Computed values

r²SCAN gives HoMoO4Br (P-1, no. 2) an elastic stiffness C44 of 14.1 GPa, an elastic stiffness C55 of 29.0 GPa, an elastic stiffness C66 of 16.7 GPa, an elastic stiffness C14 of -4.7 GPa, an elastic stiffness C15 of 7.3 GPa and an elastic stiffness C16 of 8.0 GPa.
r²SCAN+U predicts that BaZnCo2F8 (P-1) has an elastic stiffness C11 of 70.6 GPa, an elastic stiffness C12 of 42.2 GPa, an elastic stiffness C13 of 48.4 GPa, an elastic stiffness C22 of 89.3 GPa, an elastic stiffness C23 of 47.0 GPa and an elastic stiffness C33 of 91.7 GPa.
r²SCAN gives CuWO4 (P-1, no. 2) an elastic stiffness C44 of 47.4 GPa, an elastic stiffness C55 of 34.0 GPa, an elastic stiffness C66 of 40.3 GPa, an elastic stiffness C14 of -5.3 GPa, an elastic stiffness C15 of 10.6 GPa and an elastic stiffness C16 of 9.2 GPa.
r²SCAN predicts that La2FeCo3 (Cmcm, no. 63) has an elastic stiffness C11 of 103 GPa, an elastic stiffness C12 of 35.4 GPa, an elastic stiffness C13 of 59.1 GPa, an elastic stiffness C22 of 121 GPa, an elastic stiffness C23 of 33.7 GPa and an elastic stiffness C33 of 143 GPa.
r²SCAN gives VB3 (Amm2, no. 38) an elastic stiffness C44 of 232 GPa, an elastic stiffness C55 of 220 GPa and an elastic stiffness C66 of 222 GPa.
r²SCAN predicts that Hf3AlO (Cmcm) has an elastic stiffness C44 of 81.8 GPa, an elastic stiffness C55 of 115 GPa and an elastic stiffness C66 of 143 GPa.
r²SCAN gives ScPd4Zn5 (P4/mmm, no. 123) (remark: elastically unstable) an elastic stiffness C11 of 135 GPa, an elastic stiffness C12 of 145 GPa, an elastic stiffness C13 of 118 GPa, an elastic stiffness C33 of 170 GPa, an elastic stiffness C44 of 74.5 GPa and an elastic stiffness C66 of 86.3 GPa.
r²SCAN+rVV10 gives MgAl2Se4 (I-4) an elastic stiffness C11 of 58.1 GPa, an elastic stiffness C12 of 26.0 GPa, an elastic stiffness C13 of 35.0 GPa, an elastic stiffness C33 of 56.8 GPa, an elastic stiffness C44 of 33.5 GPa and an elastic stiffness C66 of 27.2 GPa.
r²SCAN+U and HSE06 predicts that ScIn2CrO6 (R3, no. 146) has an elastic stiffness C11 of 326 GPa, an elastic stiffness C12 of 160 GPa, an elastic stiffness C13 of 127 GPa, an elastic stiffness C33 of 248 GPa, an elastic stiffness C44 of 89.8 GPa and an elastic stiffness C14 of 3.2 GPa.
r²SCAN+rVV10 gives Ag2SiSe3 (Cmc21, no. 36) an elastic stiffness C44 of 10.1 GPa, an elastic stiffness C55 of 13.8 GPa and an elastic stiffness C66 of 12.6 GPa.
r²SCAN predicts that AgSb5O13 (Cmcm, no. 63) has an elastic stiffness C11 of 340 GPa, an elastic stiffness C12 of 48.4 GPa, an elastic stiffness C13 of 49.2 GPa, an elastic stiffness C22 of 263 GPa, an elastic stiffness C23 of 93.6 GPa and an elastic stiffness C33 of 225 GPa.
r²SCAN+U gives Magnéli phase Ti7O13 an elastic stiffness C11 of 305 GPa, an elastic stiffness C12 of 132 GPa, an elastic stiffness C13 of 147 GPa, an elastic stiffness C22 of 346 GPa, an elastic stiffness C23 of 120 GPa and an elastic stiffness C33 of 329 GPa.
r²SCAN+rVV10 predicts that C12H22Au2Cl6F4P2 (C2/m, no. 12) has an elastic stiffness C44 of 2.6 GPa, an elastic stiffness C55 of 5.8 GPa, an elastic stiffness C66 of 2.0 GPa, an elastic stiffness C15 of 1.1 GPa, an elastic stiffness C25 of 0.2 GPa and an elastic stiffness C35 of -2.8 GPa.
r²SCAN+U gives spinel MnFe2O4 (Fd-3m) an elastic stiffness C11 of 230 GPa, an elastic stiffness C12 of 143 GPa and an elastic stiffness C44 of 84.8 GPa.
r²SCAN predicts that Zr3InB (Pm-3m) has an elastic stiffness C11 of 265 GPa, an elastic stiffness C12 of 46.6 GPa and an elastic stiffness C44 of 71.5 GPa.
r²SCAN gives TaMo3B2C2 (Amm2, no. 38) an elastic stiffness C44 of 193 GPa, an elastic stiffness C55 of 181 GPa and an elastic stiffness C66 of 284 GPa.
r²SCAN+rVV10 predicts that HfBi (Pmmn, no. 59) has an elastic stiffness C44 of 14.6 GPa, an elastic stiffness C55 of 13.8 GPa and an elastic stiffness C66 of 57.1 GPa.
r²SCAN gives Rh3Ir7 (C2/m, no. 12) an elastic stiffness C11 of 649 GPa, an elastic stiffness C12 of 237 GPa, an elastic stiffness C13 of 166 GPa, an elastic stiffness C22 of 580 GPa, an elastic stiffness C23 of 236 GPa and an elastic stiffness C33 of 651 GPa.
r²SCAN predicts that Cu3Ag2Zn4 (C2/m, no. 12) has an elastic stiffness C11 of 171 GPa, an elastic stiffness C12 of 117 GPa, an elastic stiffness C13 of 82.1 GPa, an elastic stiffness C22 of 134 GPa, an elastic stiffness C23 of 117 GPa and an elastic stiffness C33 of 160 GPa.
r²SCAN gives Hf2ON2 (P1) an elastic stiffness C24 of -1.6 GPa, an elastic stiffness C25 of -1.4 GPa, an elastic stiffness C26 of -6.3 GPa, an elastic stiffness C34 of -0.1 GPa, an elastic stiffness C35 of 0.2 GPa and an elastic stiffness C36 of 7.9 GPa.
r²SCAN predicts that Mg6ZnGa5 (Cmmm, no. 65) has an elastic stiffness C44 of 23.1 GPa, an elastic stiffness C55 of 23.6 GPa and an elastic stiffness C66 of 31.3 GPa.
r²SCAN gives Zn3(AsO4)2 (C2/c, no. 15) an elastic stiffness C46 of -10.5 GPa.
r²SCAN+U gives Ni2V2O7 (P21/c) an elastic stiffness C46 of 0.5 GPa.
r²SCAN gives BaCrN2 (Cmce, no. 64) an elastic stiffness C11 of 195 GPa, an elastic stiffness C12 of 46.0 GPa, an elastic stiffness C13 of 56.1 GPa, an elastic stiffness C22 of 121 GPa, an elastic stiffness C23 of 61.5 GPa and an elastic stiffness C33 of 181 GPa.